First-principles data

| crystal | symmetry | method | result |
|---|---|---|---|
| CsBi(CO₃)₂ | P2₁ | HSE06 with spin-orbit coupling | Rashba contribution to the spin texture at the conduction band edge (HSE06) 16 %; fraction of the CBM spin texture along a single axis (HSE06) 100 %; overall single-axis fraction of the CBM spin texture (HSE06) 98 %; valley splitting at the valence band maximum (HSE06) 0.000 meV; offset of the smallest direct gap above the band gap from the HSE06 hybrid functional with spin-orbit interaction 0.12 eV |
| HfFePd₆ | P4/mmm | r2SCAN | compression modulus 189 GPa |